DFT results

Formula & Space group & Functional & Result & experimental value \\
\hline
LiFePt$_2$ & P4/mmm & DFT-r2SCAN & density 13.98 g/cm³; energy above competing phases -5 meV/atom; cohesive energy 4.90 eV/atom; states at Fermi level 0.31 per eV per atom & - \\
OsV$_2$O$_6$ & P4$_2$/mnm & r2SCAN+U & density 6.93 g/cm³; states at Fermi level 0.128 per eV per atom & - \\
β-cristobalite SiO$_2$ & I$\bar{4}$2d & DFT-PBE & density 2.14 g/cm³; energy above competing phases -340 meV/atom; cohesive energy 6.39 eV/atom & SiO2 (amorphous, fused quartz glass): density = 2.2 g/cm³ (293 K); SiO2 (α-quartz, P3221): cohesive energy = 1859 kJ/mol (298 K, enthalpy of atomisation from thermochemical data) \\
La$_3$Sb$_2$As & P$\bar{3}$m1 & DFT-r2SCAN & density 6.09 g/cm³; energy above competing phases 15 meV/atom; cohesive energy 4.91 eV/atom; states at Fermi level 0.06 per eV per atom & - \\
Zn(IO$_3$)Cl & R3 & r2SCAN+rVV10 & density 3.49 g/cm³; energy above competing phases 96 meV/atom; cohesive energy 2.95 eV/atom & - \\
NaLiBeI$_4$ & I$\bar{4}$ & r2SCAN+rVV10 & density 3.83 g/cm³; cohesive energy 2.83 eV/atom & - \\
CsFeF$_3$ & P6$_3$/mmc & DFT-PBE & density 4.29 g/cm³; energy above competing phases 71 meV/atom; cohesive energy 4.11 eV/atom & - \\
ScW3OsB5 & Cmcm & DFT-r2SCAN & density 13.29 g/cm³; cohesive energy 7.16 eV/atom; states at Fermi level 0.35 per eV per atom & - \\
Na$_2$CuBe$_3$P$_3$ & P$\bar{6}$m2 & r2SCAN+rVV10 & density 2.69 g/cm³; cohesive energy 3.61 eV/atom & - \\
LiSc$_4$Sn$_4$ & P2$_1$/c & DFT-PBE & density 5.22 g/cm³; energy above competing phases 30 meV/atom; cohesive energy 4.00 eV/atom; states at Fermi level 0.65 per eV per atom & - \\
Cs$_2$MnF$_5$ & C2 & r2SCAN+U+rVV10 & density 4.70 g/cm³; energy above competing phases 8 meV/atom & - \\
Hg$_3$AsS$_4$Cl & P6$_3$mc & r2SCAN+rVV10 & density 6.43 g/cm³; energy above competing phases 7 meV/atom; cohesive energy 2.44 eV/atom & - \\
Ca2YN2 & P-3m1 & DFT-r2SCAN & density 3.28 g/cm³; energy above competing phases 12 meV/atom; cohesive energy 4.88 eV/atom; states at Fermi level 0.15 per eV per atom & - \\
scheelite HfGeO$_4$ & - & DFT-PBE & density 8.20 g/cm³; energy above competing phases -8 meV/atom; cohesive energy 6.31 eV/atom & - \\
CaTl$_3$ & Pm$\bar{3}$m & DFT-PBEsol & density 10.11 g/cm³; mean distance to the nearest neighbour 3.361 Å; lattice constant a 4.753 Å; mean distance from the Tl site to its 12 nearest neighbours 3.361 Å & a = 4.804 Å (ordered Cu3Au type) \\
TaAl & P4/mmm & DFT-PBEsol & density 10.55 g/cm³; mean distance to the nearest neighbour 2.806 Å; lattice constant a 2.806 Å; lattice constant c 4.158 Å; mean distance from the Ta site to its 12 nearest neighbours 2.851 Å & - \\
La$_3$HfBi$_5$ & P6$_3$/mcm & DFT-r2SCAN & density 9.85 g/cm³; energy above competing phases -36 meV/atom; cohesive energy 4.25 eV/atom; states at Fermi level 0.326 per eV per atom & - \\
LiTiRhAs & F$\bar{4}$3m & DFT-r2SCAN & density 6.89 g/cm³; cohesive energy 4.22 eV/atom; states at Fermi level 0.545 per eV per atom & - \\
CaIn2Te & P4/mmm & r2SCAN+rVV10 & density 5.54 g/cm³; energy above competing phases 92 meV/atom; cohesive energy 3.37 eV/atom; states at Fermi level 0.20 per eV per atom & - \\
LiInO2 & R-3m & DFT-r2SCAN & density 5.86 g/cm³; energy above competing phases 19 meV/atom; cohesive energy 4.35 eV/atom & - \\
NaScSbBr$_7$ & P$\bar{1}$ & r2SCAN+rVV10 & density 3.86 g/cm³; energy above competing phases 29 meV/atom; cohesive energy 3.23 eV/atom & - \\
La$_2$MnVO$_6$ & P2$_1$/c & r2SCAN+U & density 6.38 g/cm³; energy above competing phases -2 meV/atom & - \\
LaOI & R$\bar{3}$m & r2SCAN+D4 & density 5.69 g/cm³; energy above competing phases 134 meV/atom & - \\
hexagonal La$_2$O$_2$S & - & DFT-r2SCAN & density 5.72 g/cm³; energy above competing phases -121 meV/atom; cohesive energy 6.75 eV/atom & density = 5.75 g/cm³ (hexagonal) \\
Pt2CoSi & Fmmm & DFT-r2SCAN & density 14.77 g/cm³; energy above competing phases 139 meV/atom; cohesive energy 5.63 eV/atom; states at Fermi level 0.23 per eV per atom & - \\
GeP2 & P-421m & DFT (LDA) & density 3.93 g/cm³ & - \\
Ba3GeWO8 & R3m & DFT-r2SCAN & density 6.16 g/cm³; energy above competing phases 28 meV/atom; cohesive energy 5.89 eV/atom & - \\
BeB2S4 & I-42m & DFT-r2SCAN & density 2.70 g/cm³; energy above competing phases 90 meV/atom; cohesive energy 4.61 eV/atom & - \\
HgSi$_2$S$_5$ & P$\bar{4}$ & DFT-PBE & density 1.80 g/cm³; energy above competing phases 13 meV/atom; cohesive energy 3.61 eV/atom & - \\
KBaPo$_3$ & Cmcm & r2SCAN+rVV10 & density 6.05 g/cm³; energy above competing phases 111 meV/atom; cohesive energy 3.11 eV/atom; states at Fermi level 0.30 per eV per atom & - \\
KTe$_3$ & Cmcm & DFT-PBE & density 4.51 g/cm³; energy above competing phases 68 meV/atom; cohesive energy 2.42 eV/atom; states at Fermi level 0.46 per eV per atom & - \\
Mn$_2$PbAs$_2$ & P$\bar{3}$m1 & r2SCAN+rVV10 & density 6.92 g/cm³; energy above competing phases 57 meV/atom; cohesive energy 3.54 eV/atom & - \\